Computed values

| Crystal | Space group | Method | Result |
|---|---|---|---|
| SrP | C2/m | vdW-DF2 | unit cell volume 227.1 Å³; number of atoms in the cell 8; volume per atom 28.39 Å³ |
| SrMn3V4O12 | Im-3 | DFT-PBE | unit cell volume (Z = 2) 416.4 Å³; volume per atom 10.41 Å³ |